monoclinic Zr4In5Al2 (P2/m)
functional: r2SCAN meta-GGA
ρ × λ (worst axis): 48.6 ×10⁻¹⁶ Ω m²
charge-current spin polarization P_j: 2 %

Mn3(BO3)2 (Pnnm)
functional: r2SCAN+U
F_vib including zero-point energy at 50 K: 88 meV/atom
F_vib including zero-point energy at 100 K: 86 meV/atom
F_vib including zero-point energy at 200 K: 79 meV/atom
F_vib including zero-point energy at 298 K: 64 meV/atom
F_vib including zero-point energy at 600 K: -13 meV/atom
F_vib including zero-point energy at 1000 K: -167 meV/atom

Mn5Ge3 (P63/mcm)
functional: r2SCAN+rVV10
bulk modulus B_0: 115 GPa

Ti3CS3 (P21/m)
functional: r2SCAN meta-GGA
mean imaginary part of the interband dielectric function from 800 to 2500 nm: 15